With r2SCAN+rVV10 with HSE06 band edges, we obtain for the Mg$_2$Sn(111)/ZnSnF$_6$(01-12) heterointerface a VBO (Mg$_2$Sn − ZnSnF$_6$) of 5.91 eV and a CBO (Mg$_2$Sn − ZnSnF$_6$) of -0.37 eV.
Calculations on the CaF$_2$(110)/Si(110) heterointerface, coincidence cell 4 with r2SCAN+rVV10 with HSE06 band edges yield a VBO (CaF$_2$ − Si) of -6.06 eV and a CBO (CaF$_2$ − Si) of 2.31 eV. Measurements on the interface of CaF2 with Si find a conduction band offset of 2.8 eV (in size, (111) face, average value, photoemission).
Calculations on the Ba$_4$Ta$_2$O$_9$(0001)/GaGeTe(0001) heterointerface with r2SCAN+rVV10 with HSE06 band edges yield a VBO (Ba$_4$Ta$_2$O$_9$ − GaGeTe) of -0.19 eV and a CBO (Ba$_4$Ta$_2$O$_9$ − GaGeTe) of 4.61 eV.
Calculations on the GeAsSe(001)/AgYTe$_2$(001) heterointerface with r2SCAN+rVV10 with HSE06 band edges yield a VBO (GeAsSe − AgYTe$_2$) of -1.06 eV and a CBO (GeAsSe − AgYTe$_2$) of -0.22 eV.